Task: estimate the DFT (LDA) result for gamma-MoC.
Answer: cell volume V (Z = 1) 19.89 Å³

Task: estimate the r²SCAN+rVV10 result for Mg3ZnTe4 (P-4m2).
Answer: cell volume V 256.1 Å³ and number of formula units Z 1

Task: estimate the r²SCAN+rVV10 result for SrPdF4 (I4/mcm, No. 140).
Answer: cell volume V 356.6 Å³ and number of formula units Z 4

Q: What does DFT-r2SCAN give for Sr2Ag2TeSBr2 (Imma)?
A: The cell volume V (32 atoms) is 860.7 Å³.